Simulation summary

compound & space group & functional & remark & result \\
\hline
TcCl$_6$ & No. 162 & rev-vdW-DF2 & - & cell volume V 159.8 Å³; number of atoms in the cell 7; volume per atom 22.82 Å³ \\
Cd5Se2Te3 & Cm & DFT (PBEsol) & - & unit cell volume 633.9 Å³; number of formula units Z 2 \\
Cu & - & r2SCAN meta-GGA & - & volume of the conventional unit cell (4 atoms) 45.93 Å³ \\
ScCr$_2$VO$_6$ & No. 146 & r2SCAN+U & - & cell volume (hexagonal axes) 308.1 Å³; number of formula units Z 3 \\
Ba$_3$SrO$_3$ & No. 160 & vdW-DF-C09 & - & unit-cell volume (hexagonal axes) 607.6 Å³; number of atoms in the cell 21; volume per atom 28.93 Å³ \\
Al4NPSb2 & Pm & MACE-MPA-0 (machine-learned potential) & - & unit cell volume 171.9 Å³; number of formula units Z 1 \\
BeSnSi$_2$As$_4$ & No. 82 & r2SCAN meta-GGA & - & cell volume (Z = 2) 357.4 Å³ \\
BaTaS$_3$ & No. 62 & r2SCAN meta-GGA & - & unit cell volume 458.0 Å³; number of formula units Z 4 \\
Cs$_2$Mn$_7$As$_4$Te$_2$ & No. 25 & r2SCAN+rVV10 & - & unit-cell volume 386.7 Å³; number of formula units Z 1; volume per atom 25.78 Å³ \\
Li$_4$SnSiS$_6$ & No. 8 & PET-OMat-S (machine-learned potential) & - & cell volume V 505.5 Å³; number of formula units Z 2 \\
ordered ZnSe$_{0.75}$S$_{0.25}$ & No. 160 & r2SCAN meta-GGA & - & unit cell volume (hexagonal axes) 526.1 Å³; number of atoms in the cell 24 \\
Mg2HgO3 & R-3m & r2SCAN+D3(BJ)-ATM & - & cell volume V (hexagonal axes, 18 atoms) 210.1 Å³ \\
In$_3$GaN$_4$ & No. 215 & MACE-MPA-0 (machine-learned potential) & - & unit cell volume 119.2 Å³; number of formula units Z 1 \\
MgTaSbO$_6$ & No. 113 & r2SCAN+rVV10 & - & unit cell volume 202.9 Å³; number of formula units Z 2; volume per atom 11.27 Å³ \\
BaCaPb & No. 62 & r2SCAN meta-GGA & - & unit-cell volume 467.2 Å³; number of formula units Z 4 \\
TcIr$_7$ & No. 225 & r2SCAN meta-GGA & - & cell volume (32 atoms) 453.4 Å³ \\
Ba$_6$Mg$_6$AsP$_5$H$_6$ & No. 157 & DFT (PBEsol) & - & unit cell volume (24 atoms) 489.7 Å³; volume per atom 20.40 Å³ \\
KMnHO & Pca21 & r2SCAN+rVV10 & - & conventional cell volume (16 atoms) 253.3 Å³ \\
Yb & Fm-3m & vdW-DF3-opt2 & - & unit cell volume 131.7 Å³; number of atoms in the cell 4 \\
W2Ge & P-31m & PET-OMAD-S (machine-learned potential) & doubtful: it relaxed to a cell whose proportions differ from the given one's by over 8% & cell volume 163.5 Å³; number of formula units Z 3 \\
WMoAl$_2$ & No. 6 & TM & - & unit cell volume 60.07 Å³; number of formula units Z 1 \\
VWGe$_4$ & No. 12 & HISS & - & cell volume 172.1 Å³; number of atoms in the cell 12 \\
ZrTaMo$_2$Si$_8$ & No. 21 & r2SCAN meta-GGA & - & unit cell volume 347.7 Å³; number of atoms in the cell 24; volume per atom 14.49 Å³ \\
TiWMn & No. 107 & r2SCAN meta-GGA & - & conventional cell volume (Z = 2) 84.30 Å³ \\
B2 CoGa & Pm-3m & DFT (PBEsol) & - & unit cell volume (Z = 1) 22.93 Å³ \\
Hf$_5$Zn$_2$Al & No. 139 & HSE06 hybrid DFT & - & cell volume V 310.4 Å³; number of formula units Z 2; volume per atom 19.40 Å³ \\
YSn$_2$S$_3$Cl & No. 160 & r2SCAN+rVV10 & - & unit cell volume (hexagonal axes, Z = 3) 559.9 Å³ \\
TlMgAlI$_2$Br$_4$ & No. 5 & DFT (PBEsol) & - & unit cell volume 595.0 Å³; number of formula units Z 2 \\
BaSrNCl & No. 160 & DFT (PBEsol) & - & unit cell volume (hexagonal axes, 12 atoms) 293.1 Å³ \\
GeSi$_5$ & No. 51 & Tersoff (force field) & - & unit cell volume (12 atoms) 245.2 Å³ \\
Ba$_4$SnSiS$_8$ & No. 6 & MACE-MPA-0 (machine-learned potential) & - & volume of the conventional unit cell (14 atoms) 412.6 Å³ \\
La2Y2BiSb & Imma & r2SCAN+D3(BJ)+SOC & - & unit cell volume 755.8 Å³; number of atoms in the cell 24 \\